## AgCoO2 (P63/mmc)
AMSET (on r2SCAN+U's bands) results
photodiode electron mobility μ_n: 117.3 cm²/(V s)
photodiode hole mobility μ_h: 7.8 cm²/(V s)